Calculated properties

RbTe (Pbam, no. 55), +0.8% uniaxial strain along [100]
functional: HSE06@PBE
computed band-gap energy: 1.6 eV

NaHgSe (C2/m, no. 12), +1% uniaxial strain along [001]
functional: DFT (PBEsol)
computed band-gap energy: 1.2 eV

spinel Na₂MoO₄
functional: DFT (PBEsol)
computed band-gap energy: 4.5 eV
experimental value: optical gap = 4.57 eV (absorption edge from [F(R)hv]^2 plot, UV-Vis diffuse reflectance)

In₃Sb₂ (P3̄m1, no. 164)
functional: vdW-DF-cx
computed band-gap energy: 0.0 eV

Ga₂Se₅ (I4/m, no. 87)
functional: r²SCAN+rVV10
computed band-gap energy: 1.9 eV

BaAu₂SiSe₄ (I222, no. 23)
functional: r²SCAN+D3(BJ)
computed band-gap energy: 1.1 eV

FeInSe3 (P3m1)
functional: r²SCAN+rVV10
computed band-gap energy: 0.5 eV

ordered Zr₀.₅Ti₀.₅As (R3̄m, no. 166)
functional: PBEsol+DMFT
computed band-gap energy: 0.0 eV

Al₂HfN₃ (P3m1, no. 156)
functional: r2SCAN meta-GGA
computed band-gap energy: 0.0 eV

CuGa₃O₆ (P2₁/m, no. 11)
functional: r2SCAN meta-GGA
computed band-gap energy: 0.9 eV

Bi2Mo2O9 (P21/c)
functional: r²SCAN+D3
remark: D3 may have made this false
computed band-gap energy: 3.0 eV
experimental value: band gap = 3.1 eV

NiTe₂O₆F₂ (P3̄, no. 147), on the lattice of PtTe2O6F2
functional: HSE06 hybrid DFT
computed band-gap energy: 2.4 eV

BaCeMoN₄ (P2₁/m, no. 11)
functional: HSE06 hybrid DFT
computed band-gap energy: 2.3 eV

RbCaF3 (Pm-3m)
functional: B3LYP
computed band-gap energy: 8.7 eV
experimental value: band gap = 10.8 eV (perovskite, impurity luminescence excitation spectrum)

SrNi₂Ge₂ (P4/nmm, no. 129)
functional: r2SCAN meta-GGA
computed band-gap energy: 0.0 eV
experimental value: SrNi2Ge2 (ThCr2Si2 type, I4/mmm): band gap = 0 eV (a metal, no gap)

InGaPBi (P2221)
functional: DFT-LDA
computed band-gap energy: 0.0 eV

PbFeO₄ (P2/c, no. 13)
functional: HSE06 hybrid DFT
computed band-gap energy: 1.3 eV

AlN, +1% uniaxial strain along [0001]
functional: HSE06 hybrid DFT
computed band-gap energy: 5.6 eV
experimental value: unstrained AlN (adamantine, P63mc): band gap = 6.2 eV (300 K)

MnTaO3F (P-1)
functional: HSE06 hybrid DFT
computed band-gap energy: 4.3 eV

AuSe (C2/c)
functional: r2SCAN meta-GGA
computed band-gap energy: 0.0 eV
experimental value: AuSe (β, C2/m): band gap = 0.7 eV (bulk)

In₅AlP₆ (Pm, no. 6), +1.5% biaxial strain in the (010) plane
functional: PBE0-1/3
computed band-gap energy: 2.6 eV

BaIrO₂ (Cmcm, no. 63), +2% biaxial strain in the (010) plane
functional: HSE12s
computed band-gap energy: 0.0 eV

Cs₂Cd₂F₇ (C2/m, no. 12)
functional: HSE06 hybrid DFT
computed band-gap energy: 0.2 eV

Y₂RhSn₂ (C2/m, no. 12)
functional: r2SCAN meta-GGA
computed band-gap energy: 0.0 eV